Simulation summary

Ba₃PdAl₁₀O₂₀ (space group C2/m, No. 12)
functional: r2SCAN
electron effective mass for density of states calculations: 19 mₑ
conduction band effective density of states Nc at 300 K: 2.1e+21 per cm³
energy separation between the two lowest conduction bands: 0.20 eV
effective mass of a hole (m*h): 4.0 mₑ
hole density-of-states effective mass: 6.1 mₑ
valence band effective density of states Nv at 300 K: 3.8e+20 per cm³

SrCu(SeO3)2 (space group C2/c)
functional: r2SCAN
electron effective mass for density of states calculations: 18 mₑ
conduction band effective density of states Nc at 300 K: 1.9e+21 per cm³
separation between the lowest conduction band and the next one of the same spin: 0.00 eV
effective mass of a hole (m*h): 48 mₑ
hole density-of-states effective mass: 15 mₑ
valence band effective density of states Nv at 300 K: 1.5e+21 per cm³